Simulation summary

Within r2SCAN-L, AgBiO3 in #12 is found to have a unit cell volume of 309.8 Å³ and a number of formula units Z of 4. zircon-type TmCrO4 was studied in r²SCAN (remark: doubtful), where its unit-cell volume (Z = 4) equals 308.8 Å³. Within rigid-ion Morse (force field), Ba4ZnO5 in I4 (remark: doubtful: it relaxed to a cell whose proportions differ from the given one's by over 8%) is found to have a unit cell volume of 371.5 Å³ and a number of atoms in the cell of 20. Within r2SCAN+rVV10, ReMoSe4 in #35 is found to have a cell volume of 250.5 Å³ and a number of formula units Z of 2.